- LiGaO2 (R-3m): SevenNet-0 (machine-learned potential) conventional cell volume (hexagonal axes, Z = 3) 134.6 Å³, volume per atom 11.21 Å³
- Fe1 S5 Th2 (C2/c): DFT-r2SCAN unit cell volume (32 atoms) 691.5 Å³, volume per atom 21.61 Å³
- W (Fm-3m): vdW-DF-cx volume of the unit cell 64.72 Å³, number of atoms in the cell 4
- HfSi (Cmmm): DFT (LDA) volume of the conventional unit cell (Z = 2) 66.39 Å³
- Ga2AlInAsSb3 (Cm): MACE-MPA-0 (machine-learned potential) unit cell volume 474.3 Å³, number of formula units Z 2, volume per atom 29.64 Å³
- ordered GeS₀.₅Se₀.₅ (Cm): DFT-PBEsol cell volume (8 atoms) 163.7 Å³
- trizinc diantimonide (Pn3̄m): WC unit cell volume 247.0 Å³, number of formula units Z 2
- F6 Fe1 V1 (Fm3̄m): DFT-PBEsol (remark: not the ground state) volume of the conventional unit cell 455.9 Å³, number of formula units Z 4, volume per atom 14.25 Å³
- Ag2PdBr4 (P4/mmm): DFT-PBEsol volume of the unit cell 173.8 Å³, number of atoms in the cell 7
- N2 Se1 Zr2 (C2/m): r²SCAN+D3(BJ)+SOC cell volume 151.7 Å³, number of formula units Z 2, volume per atom 15.17 Å³
- Ag1 O2 Rb1 (Pmmm): DFT-PBEsol volume of the unit cell (4 atoms) 68.27 Å³
- BaCaCu2Si2 (P-3m1): HISS conventional cell volume 136.8 Å³, number of formula units Z 1, volume per atom 22.80 Å³
- Ca1 Ga2 Ni1 Ru1 (I4̄m2): MS-PBEl cell volume 175.9 Å³, number of atoms in the cell 10
- copper(I) vanadate (I4̄2m): DFT-HSE06 conventional cell volume 189.8 Å³, number of atoms in the cell 16
- As1 Se1 Zr1 (P4/nmm): DFT-r2SCAN volume of the unit cell (Z = 2) 119.1 Å³
- C10H13NO4 (P-1): r²SCAN+rVV10 volume of the unit cell 482.2 Å³, number of formula units Z 2, volume per atom 8.610 Å³
- Mn1 O8 Sn3 (Pmmm): r²SCAN+rVV10 unit cell volume 542.9 Å³, number of formula units Z 4
- Cs1 F2 O1 Tl1 (Cmc2₁): DFT-HSE06 cell volume (Z = 4) 429.4 Å³
- nickel: DFT-PBEsol unit cell volume 41.62 Å³, number of atoms in the cell 4, volume per atom 10.41 Å³
- A15 Nb₃Pb: DFT (LDA) unit-cell volume (8 atoms) 146.2 Å³
- Br6 In1 Pu1 Tl2 (P2₁/c): r²SCAN+U volume of the conventional unit cell 737.0 Å³, number of atoms in the cell 20
- S8 Ti1 Zr3 (P4̄3m): r²SCAN-L cell volume V 241.4 Å³, number of formula units Z 1, volume per atom 20.11 Å³
- GeO2 (Pa-3): DFT-PBEsol unit cell volume 104.5 Å³, number of atoms in the cell 12
- SiGe (R3m): GFN1-xTB (tight binding) unit-cell volume (hexagonal axes) 553.7 Å³, number of formula units Z 12, volume per atom 23.07 Å³